crystal	space group	theory	result
ZnNi8Co2	C2/m, No. 12	r2SCAN meta-GGA	volume magnetization μ_0M 0.86 T; spin polarization at E_F -63 %
Zr2Sc3	C2/m, No. 12	r2SCAN meta-GGA	volume magnetization μ_0M 0.13 T; spin polarization at E_F -2 %
LiNiS2O8	P1, No. 1	r2SCAN+U	volume magnetization μ_0M 0.027 T
PdNiCo2N	P4/mmm, No. 123	r2SCAN meta-GGA	volume magnetization μ_0M 0.99 T; spin polarization at E_F -78 %
K2MnPu2Se6	C2/m	r2SCAN+rVV10	volume magnetization μ_0M 0.46 T
Ni9CuO10	P-1, No. 2	r2SCAN+U	volume magnetization μ_0M 0.064 T
PuAgTe2	P-421m, No. 113	r2SCAN+rVV10	volume magnetization μ_0M 0.48 T
MnLi5I8	Cmmm, No. 65	r2SCAN+U+rVV10	volume magnetization μ_0M 0.11 T; spin polarization at E_F 100 %